Calculated properties

Ga1 Nb1 Ni6 (P4/mmm) was studied in r2SCAN, where its formation energy per atom equals -0.30 eV per atom.
Au3 Sc2 Y1 (P4/mmm) was studied in LAK, where its formation energy per atom equals -0.80 eV per atom.
Au2 Bi1 Ca2 Sb1 (Pm) was studied in r²SCAN+rVV10, where its formation energy per atom equals -0.84 eV per atom.
As2 F12 Ra1 (P1) was studied in r²SCAN+rVV10, where its formation energy per atom equals -2.76 eV per atom.